First-principles data

[DFT-r2SCAN] PtCoP (space group F-43m, No. 216): ε2^inter(0.5 eV) = 31, ε2^inter(0.75 eV) = 19, ε2^inter(1 eV) = 20, ε2^inter(1.25 eV) = 21, ε2^inter(1.5 eV) = 26, ε2^inter(2 eV) = 22
[DFT-r2SCAN] AlW4V (space group C2/m, No. 12): ε2^inter(0.5 eV) = 58, ε2^inter(0.75 eV) = 40, ε2^inter(1 eV) = 37, ε2^inter(1.25 eV) = 30, ε2^inter(1.5 eV) = 27, ε2^inter(2 eV) = 28
[DFT-r2SCAN] Nb4BBi2 (space group I4/m, No. 87): ε2^inter(3 eV) = 17, ε2^inter(5 eV) = 13
[DFT-r2SCAN] Sn3Ca5Sr2N2 (space group Cmmm, No. 65): ε2^inter(0.5 eV) = 7.7, ε2^inter(0.75 eV) = 6.1, ε2^inter(1 eV) = 5.7, ε2^inter(1.25 eV) = 7.5, ε2^inter(1.5 eV) = 11, ε2^inter(2 eV) = 9.0
[DFT-r2SCAN] Zr6CuSe2 (space group P-62m): ε2^inter(3 eV) = 15, ε2^inter(5 eV) = 8.7
[DFT-r2SCAN] MoW14Zr (space group Cmmm, No. 65): ε2^inter(3 eV) = 20, ε2^inter(5 eV) = 20
[DFT-r2SCAN] PdScY2 (space group P4/mmm, No. 123): ε2^inter(0.5 eV) = 28, ε2^inter(0.75 eV) = 36, ε2^inter(1 eV) = 26, ε2^inter(1.25 eV) = 26, ε2^inter(1.5 eV) = 27, ε2^inter(2 eV) = 12
[DFT-r2SCAN] Sn2Ca (space group Cmmm, No. 65): ε2^inter(0.5 eV) = 79, ε2^inter(0.75 eV) = 83, ε2^inter(1 eV) = 60, ε2^inter(1.25 eV) = 39, ε2^inter(1.5 eV) = 33, ε2^inter(2 eV) = 19
[DFT-r2SCAN] Sn3Zn4AgSr2 (space group P-4m2, No. 115): ε2^inter(3 eV) = 17, ε2^inter(5 eV) = 5.4
[r2SCAN+rVV10] Bi4AgY2 (space group P-4m2, No. 115): ε2^inter(3 eV) = 15, ε2^inter(5 eV) = 6.1
[DFT-r2SCAN] In3Pt2Ca (space group Pn-3m, No. 224): ε2^inter(0.5 eV) = 116, ε2^inter(0.75 eV) = 83, ε2^inter(1 eV) = 48, ε2^inter(1.25 eV) = 33, ε2^inter(1.5 eV) = 20, ε2^inter(2 eV) = 11
[DFT-r2SCAN] B2 CuTi: ε2^inter(3 eV) = 10, ε2^inter(5 eV) = 15